First-principles data

Within r2SCAN+rVV10 with HSE06 band edges, O<sub>P</sub> in ordered InAs<sub>0.25</sub>P<sub>0.75</sub> (Amm2) (crystallographic site 4d, (x, y, z) = (0, 0.25, 0.62)) is found to have a free-to-bound emission linewidth at 300 K (hole capture in charge state 0) of 0.20 eV.